PBE+D3(BJ) gives trigonal InGaSeTe [No. 156] a conventional cell volume of 470.7 Å³, a number of formula units Z of 4 and a volume per atom of 29.42 Å³.
r²SCAN gives monoclinic Sc2Ti3N6 [No. 12] a conventional cell volume of 241.3 Å³ and a number of formula units Z of 2.